Computed values

Q: What does DFT-r2SCAN give for TaW<sub>8</sub> (I4/mmm)?
A: The ρ is 18.91 g/cc, the decomposition energy ΔE<sub>d</sub> (compound minus competing phases) is 0 meV/atom, the cohesive energy per atom is 8.02 eV atom⁻¹ and the density of states at the Fermi level is 0.35 per eV per atom.

Task: estimate the DFT-r2SCAN result for ScGa<sub>5</sub>As (Cmcm).
Answer: ρ 5.49 g/cc, decomposition energy ΔE<sub>d</sub> (compound minus competing phases) 75 meV/atom, cohesive energy per atom 3.39 eV atom⁻¹ and density of states at the Fermi level 0.27 per eV per atom

Task: estimate the DFT-r2SCAN result for ScCu2Al (Fm-3m).
Answer: ρ 5.66 g/cc, decomposition energy ΔE<sub>d</sub> (compound minus competing phases) -17 meV/atom, cohesive energy per atom 4.29 eV atom⁻¹ and density of states at the Fermi level 0.37 per eV per atom

Task: estimate the DFT-r2SCAN result for TbCdGa (P-62m).
Answer: ρ 8.57 g/cc, decomposition energy ΔE<sub>d</sub> (compound minus competing phases) -32 meV/atom and density of states at the Fermi level 0.12 per eV per atom

Q: What does DFT-r2SCAN give for AgAlGeTe<sub>4</sub> (I-4)?
A: The ρ is 5.36 g/cc, the decomposition energy ΔE<sub>d</sub> (compound minus competing phases) is -7 meV/atom and the cohesive energy per atom is 3.05 eV atom⁻¹.

Q: What does DFT-r2SCAN give for ordered SrHf<sub>0.5</sub>Ti<sub>0.5</sub>Se<sub>3</sub> (P4mm)?
A: The ρ is 5.399 g/cc, the mean nearest-neighbour (NN) spacing is 2.667 Å, the a is 5.107 Å, the lattice constant c is 10.32 Å and the average of the 6 shortest interatomic distances from the Ti site is 2.552 Å.

Experimentally, Ti2AlC (211 MAX phase, P63/mmc) has a density of 4.1 g/cm³.
Task: estimate the DFT-r2SCAN result for Ti<sub>2</sub>AlC (R-3m).
Answer: ρ 4.02 g/cc, decomposition energy ΔE<sub>d</sub> (compound minus competing phases) 47 meV/atom, cohesive energy per atom 5.89 eV atom⁻¹ and density of states at the Fermi level 0.31 per eV per atom

Q: What does r2SCAN+rVV10 give for Sr<sub>2</sub>HgO<sub>3</sub> (R-3m)?
A: The ρ is 6.28 g/cc, the decomposition energy ΔE<sub>d</sub> (compound minus competing phases) is 7 meV/atom and the cohesive energy per atom is 4.45 eV atom⁻¹.

Q: What does r2SCAN+rVV10 give for melt-quenched amorphous Sb<sub>8</sub>Ge<sub>5</sub>S<sub>50</sub>Te<sub>37</sub> (remark: a learned potential made the glass)?
A: The mass density is 4.20 g/cc.

Q: What does r2SCAN+U give for CsMn<sub>2</sub>V<sub>2</sub>O<sub>7</sub>Cl (Pma2)?
A: The ρ is 3.72 g/cc and the decomposition energy ΔE<sub>d</sub> (compound minus competing phases) is 3 meV/atom.

Q: What does DFT-r2SCAN give for a-Fe<sub>74</sub>B<sub>16</sub>Zr<sub>10</sub> (remark: a learned potential made the glass)?
A: The mass density is 7.29 g/cc.

Task: estimate the DFT-r2SCAN result for ZrAuGa<sub>2</sub> (P4/mmm).
Answer: ρ 10.17 g/cc, mean nearest-neighbour (NN) spacing 2.888 Å, a 4.194 Å, lattice constant c 3.971 Å and average of the 12 shortest interatomic distances from the Ga site 2.914 Å